Simulation summary

| compound | space group | theory | result |
|---|---|---|---|
| CuPSe | Pnma | AM05 | unit cell volume (12 atoms) 231.6 Å³; volume per atom 19.30 Å³ |
| Pb₂TiNbO₆ (lead titanium niobium oxide) | P4/mmm | SevenNet-l3i5 (machine-learned potential) | cell volume V 132.4 Å³; number of atoms in the cell 10 |
| Lu3O4At | P4/mmm | r²SCAN | conventional cell volume (Z = 1) 140.2 Å³; volume per atom 17.53 Å³ |
| AlGaNAs | P3m1 | r²SCAN | unit cell volume (4 atoms) 66.12 Å³ |